Computed values

- Si2ON2 in Cmc21: derived from AFQMC on cohesion (with the RPA's size correction) electron correlation contribution to the cohesive energy 2.09 eV per atom